In₂Al₅Sb₇ [Imm2, No. 44], Sn_Sb center (site 1 of 4), 1 in 14 / DFT-PBEsol / theoretical widest gap near the Fermi level: 0.318 eV / theoretical gap between filled and empty levels: 0.000 eV
Sc₂Co₃Ga [P6₃/mmc, No. 194] / DFT-r2SCAN / log moment slope with log volume: 1.38 / hydrostatic bulk modulus: 123 GPa
amorphous Si95B5 oxynitride with 80% N / r2SCAN with HSE06's shift (remark: a learned potential made the glass) / theoretical Tauc gap: 4.571 eV / refractive index at 633 nm: 1.951
ordered Ta₀.₆Nb₀.₄ [I4/mmm, No. 139] / mBEEF / density of states within about 0.2 eV of the Fermi level: 1.423 states/eV per atom